{"formula": "ZrMo3S6Te2", "sg": "No. 156", "xc": "BEEF-vdW", "total moment μ_tot [μB per formula unit]": 0.07}